Compound  Symmetry  System  Method  Remark  Result
BaCsS$_4$Ta  P2$_1$/m, No. 11  -  r²SCAN+rVV10  -  shortest Ta–S distance 2.26 angstrom; shortest Ba–S distance 3.17 angstrom; shortest Cs–S distance 3.58 angstrom
TaW2Co2NiB3  P21/c  species: O2  DFT (r2SCAN)  -  −ΔE$_{rxn}$ for O$_2$ uptake 7.85 eV per molecule; relative mass taken up as O$_2$ in the first step 6.7 %
CoMoTaTi  F-43m, No. 216  -  DFT (r2SCAN)  -  Ti 3d contribution to N(E$_F$) in states per eV per Ti atom 0.34; Ta 5d contribution to N(E$_F$) in states per eV per Ta atom 0.31; Mo 4d contribution to N(E$_F$) in states per eV per Mo atom 0.28; Co 3d contribution to N(E$_F$) in states per eV per Co atom 0.20
AgCl$_6$FeRb$_2$  Fm-3m, No. 225  -  r²SCAN+U+rVV10  -  magnetization M 0.0 Bohr magnetons per atom
IrO$_6$ScY  P-31c, No. 163  -  DFT (r2SCAN)  -  elastic constant C$_{11}$ 272 GPa; elastic constant C$_{12}$ 132 GPa; elastic constant C$_{13}$ 114 GPa; elastic constant C$_{33}$ 170 GPa; elastic constant C$_{44}$ 82.1 GPa; elastic constant C$_{15}$ 13.8 GPa
Al$_3$O$_8$Pb$_2$Sm  Pn-3m, No. 224  oxygen vacancy, 8e site, x = 0.14, y = 0.14, z = 0.14, in the growth limit that most favours the defect  r²SCAN with HSE06 band edges  The perfect crystal gains by a distortion that a defect or a carrier set off in another calculation, so it is probably unstable at 0 K, and these numbers are for the undistorted form  formation energy (E$_F$ = E$_g$/2) 1.37 eV
Lu$_2$Mo$_3$O$_{12}$  Pbcn, No. 60  zirconium dopant on a lutetium site  r²SCAN with HSE06 band edges  further charges may be stable  zero-phonon line (ZPL) for hole capture at q = 0 4.67 eV; relaxation energy for hole capture in charge state 0 0.41 eV; mean energy of the phonons coupled to hole capture by a centre of charge 0 92 meV; HR factor S, lower limit (h⁺ capture, charge state 0) 4.4; classical hole capture barrier (q = 0) 11.16 eV; emission peak energy for radiative hole capture in charge state 0 4.26 eV
Ge$_2$In$_3$IrMg$_3$  P-62m, No. 189  -  DFT (r2SCAN)  -  Ge 4s orbital occupancy per atom 1.5; barycentre of the filled part of the Ge 4s band referenced to the Fermi energy -8.33 eV; Ge 4p orbital occupancy per atom 3.5; barycentre of the filled part of the Ge 4p band referenced to the Fermi energy -2.64 eV
Cu(110) on a cubic CuI(110) substrate  -  -  r²SCAN+rVV10 with HSE06 band edges  this method failed a lab check: a barrier's change between two metals on one substrate  n-type SBH 1.42 eV; p-type SBH 1.14 eV
MgSTe$_3$Zn$_3$  R3m, No. 160  -  DFT (r2SCAN)  -  ε$_s$ 10
BiO$_{11}$Sr$_2$V$_3$  P-1, No. 2  bismuth vacancy, under the most favorable growth conditions for the defect  r²SCAN with HSE06 band edges  -  formation energy (E$_F$ = E$_g$/2) 2.55 eV
FGeN  Cmc2$_1$, No. 36  -  r²SCAN+rVV10  -  ferroelectric switching barrier (upper bound) 415 meV/atom; intrinsic coercive field E$_c$ (upper bound) 77.5 MV/cm; energy of the nonpolar reference structure relative to the polar phase 415 meV/atom
Ba$_2$Cl$_7$Er  P2$_1$/c, No. 14  (010) facet, terminated by Cl over Ba  r²SCAN+rVV10  4f levels left out  occupied surface-state energy relative to the VBM 0.33 eV; isotropic part of the surface stress tensor (positive for tension) 0.5 N/m
AcBrCN$_2$  P2$_1$/m, No. 11  -  DFT (r2SCAN)  -  electron band mass 1.30 m_e
NH$_4$CN$_7$  P2$_1$, No. 4  -  r²SCAN+rVV10 shifted to the HSE06 gap  -  direct absorption onset at α = 1 μm⁻¹ 4.81 eV; theoretical optical absorption onset relative to E$_g$ 0.06 eV; direct absorption onset at α = 10 μm⁻¹ 5.59 eV; 589 nm absorption coefficient due to k-conserving transitions 0.00 per μm; ideal solar cell efficiency for a 0.5 μm thick absorber with direct absorption only 0.0 %
O$_9$P$_2$Sr$_2$Ti  Cc, No. 9  nitrogen dopant on an oxygen site, at (0.38, 0.13, 0.29), Wyckoff 4a  r²SCAN with HSE06 band edges  -  (3+/2+) level relative to the valence band maximum 0.39 eV; (3+/2+) level's depth below the conduction band minimum 4.15 eV
BrO$_4$Y$_3$  Cmcm, No. 63  fluorine dopant on an oxygen site, Wyck. 4c, x/a = 0, y/b = 0.57, z/c = 0.25  r²SCAN with HSE06 band edges  further charges may be stable  (+/0) level relative to the valence band maximum 5.21 eV; (+/0) level's depth below the conduction band minimum 0.56 eV
HfSiO4  I41/amd  F on O's site next to Ti on Hf's site  hybrid DFT (HSE06)  -  association energy (positive = bound) for (F$_\text{O}$-Ti$_\text{Hf}$)$^{•}$ from F$_\text{O}^{•}$ + Ti$_\text{Hf}^{×}$ 0.30 eV; association energy (positive = bound) for (F$_\text{O}$-Ti$_\text{Hf}$)$^{×}$ from F$_\text{O}^{•}$ + Ti$_\text{Hf}$′ 0.84 eV; association energy (positive = bound) for (F$_\text{O}$-Ti$_\text{Hf}$)′ from F$_\text{O}^{×}$ + Ti$_\text{Hf}$′ 1.23 eV
NiAl(110)/GdNbO$_4$(010) interface  -  -  r²SCAN+rVV10  -  shortest distance across the interface 1.91 angstrom; interface dipole 1.25 eV
Ge$_2$MgSr$_3$  Ibam, No. 72  at T = 300 K  DFT (r2SCAN)  -  κ$_{lat}$ 1.6 W/(m·K); lattice thermal conductivity without isotope scattering 1.6 W/(m·K); κ$_L$ at 100 nm grain size 1.2 W/(m·K); lattice component of thermal diffusivity 1.3 mm²/s; volumetric heat capacity at constant volume 1.27 MJ/(m³ K); specific-heat-weighted anharmonic phonon linewidth in percent of frequency 2.4
BeHg$_3$Se$_4$  I-42m, No. 121  -  r²SCAN+rVV10  -  m$_e$* in the ab plane 0.044 m_e; effective mass of electrons along the crystallographic c axis 0.066 m_e
Ba$_8$O$_{24}$Ta$_4$Ti$_3$  P-3m1, No. 164  -  DFT (r2SCAN)  -  magnetization M 0.0 Bohr magnetons per atom
C$_{18}$H$_{28}$CuN$_6$O$_{10}$  P-1, No. 2  -  r²SCAN+rVV10  -  shortest N–Cu distance 2.00 angstrom
CoPtRuO6  P-31c  at 600 K  r²SCAN+U  metallic, and in good metals electrons carry most of the heat; the lattice part leaves out scattering by electrons, so may be too high  lattice thermal conductivity (κ$_l$) along [100] 4.7 W/(m·K); κ$_{lat}$ (b axis) 4.7 W/(m·K); LTC along the c-axis 3.2 W/(m·K)